DFT results

C8H16N2O3 (P-1) by r2SCAN+rVV10 -> electron effective mass m$_{e}$* at 8° to [10$\bar{1}$] 1.7 m0, electron effective mass m$_{e}$* at 10° to [101] 6.0 m0, effective mass of electrons normal to the (010) plane 33 m0
thallium magnesium uranium selenide Tl3Mg2USe6 (C2/m, no. 12) by r2SCAN+rVV10 -> effective mass m$_{n}$* for electrons 3° away from the a axis 3.1 m0, electron m* (∥ b) 3.9 m0, effective mass of electrons at an angle of 3° to the normal of the ab plane 25 m0
AgCd$_{2}$AlTe$_{4}$ (silver cadmium aluminum telluride) (I$\bar{4}$2m) by r2SCAN+rVV10 -> effective mass of conduction electrons within the a–b plane 0.13 m0, electron mass parallel to the c-axis 0.13 m0
rubidium lithium manganese chloride RbLi2MnCl6 (P1, no. 1) by r2SCAN+U+rVV10 -> effective mass m$_{n}$* for electrons 10° away from the a axis 3.4 m0, electron effective mass m$_{e}$* at 20° to [01$\bar{1}$] 6.6 m0, electron effective mass m$_{e}$* at 16° to [1$\bar{1}$$\bar{1}$] 22 m0